Y5GaAl2 [I4/mcm, No. 140] by DFT (r2SCAN) → formation enthalpy -0.43 eV per atom
AsSeCl [P21/c] by r²SCAN+rVV10 → me* (8° from [001]) 0.41 m_e, me*[010] 0.49 m_e, me* at 8° from the (100) plane normal 1.8 m_e
Au2RuF8 [P-1, No. 2] by r²SCAN+rVV10 → Au 5d partial density of states at the Fermi level per eV per Au atom 0.19, Ru 4d partial density of states at the Fermi level per eV per Ru atom 0.50, F 2p partial density of states at the Fermi level per eV per F atom 0.051
In4Al3Sb2As5 [R3m, No. 160], -0.8% equibiaxial strain in (10-10) by DFT-PBEsol → volume per atom 27.4 A^3/atom
YMg(CN2)N [R3m, No. 160] by r²SCAN, of the electrons alone, at long wavelengths → linear birefringence 0.235, refractive index n 2.139
ordered K2Sn0.5Si0.5S3 [P1, No. 1] by r²SCAN+rVV10 → electron effective mass m* 1.30 m_e
Ti3VGa2 [P-3m1, No. 164] by r²SCAN with spin–orbit coupling → mL(V) with spins along the c direction -0.017 μ_B, μ_orb of V (spins ∥ a) -0.017 μ_B
amorphous Ge40In14Se46 by DFT (r2SCAN) (remark: a learned potential made the glass) → static relative permittivity 22.194
Nd3MnBi5 [P63/mcm, No. 193] by r²SCAN+rVV10 → formation enthalpy -0.74 eV per atom
Mg2ZrGeN4 [Pmn21, No. 31] by DFT (LDA) → electron effective mass m* 1.07 m_e
kyawthuite (BiSbO4) by PBE+D3 (remark: of the electrons alone, at long wavelengths) → refractive index n 2.37, linear birefringence 0.123
Zr2IrGe [P21/m, No. 11] by DFT (r2SCAN) → free-carrier plasma frequency 3.85 eV, √⟨v_F²⟩ 3.59 ×10⁵ m/s, ρλ 13.6 ×10⁻¹⁶ Ω m², lowest Drude plasma frequency 3.14 eV, largest principal plasma frequency 4.34 eV, product of resistivity and electron mean free path along the most favourable axis 12.2 ×10⁻¹⁶ Ω m²
MgCoO2 [P21/m] by r²SCAN+U → net magnetic moment μ 0.00 μ_B/atom
K2MgTe2 [Ibam, No. 72] by r²SCAN+rVV10 → number of electrons in occupied 3p states per K atom 6.0, centre of gravity of the occupied K 3p states with respect to the top of the valence band -13.58 eV, number of electrons in occupied 5s states per Te atom 1.8, centre of gravity of the occupied Te 5s states with respect to the top of the valence band -9.55 eV, number of electrons in occupied 5p states per Te atom 5.3, centre of gravity of the occupied Te 5p states with respect to the top of the valence band -1.02 eV
C7H8Se [P21, No. 4] by DD-r²SCANH → calculated band gap Eg 5.78 eV
TlGaNpBr6 [P42nm, No. 102] by r²SCAN+U → formation enthalpy -1.24 eV per atom
Ni2WO6 [P-1] by r²SCAN+U (remark: the magnetic order is undecided) → net magnetic moment μ 0.11 μ_B/atom
KAg2FeV2O8 [P-3] by r²SCAN+U → mean combined spin moment of each Fe atom and the polarization it induces 5 μ_B
Zr6CCl14 [Cmce, No. 64] by DFT (r2SCAN) → avg. Bader charge (Zr) 1.99 e, avg. Bader charge (C) -2.42 e, avg. Bader charge (Cl) -0.68 e
PbY2Mn3Te14 [P4mm, No. 99], wavelength: 633, thickness: 10 by r²SCAN+rVV10 → lowest plasma energy Ep over electric-field directions 0.07 eV, middle principal plasma frequency normalised by the highest 1, width of the transparency window above the lowest plasmon 0.00 eV, reflectance (633 nm) 56 %, LSPR quality factor −ε′/ε″ (λ = 633 nm) 0.03, lightness L* 65
Rh2GeBi [Pmc21, No. 26] by DFT (r2SCAN) → N(EF) including spin-orbit coupling 0.19 per eV per atom
PdIn contact on AlN(0001) by DFT (r2SCAN) → areal energy density of the interface 2.06 J m⁻²
La4IrPS2 [P2/m, No. 10] by r²SCAN+rVV10 → avg. Bader charge (La) 1.63 e, avg. Bader charge (Ir) -1.85 e, avg. Bader charge (P) -1.78 e, avg. Bader charge (S) -1.44 e
Sr2NiGe2 [C2/m, No. 12] by DFT (r2SCAN) → volume per atom 24.2 A^3/atom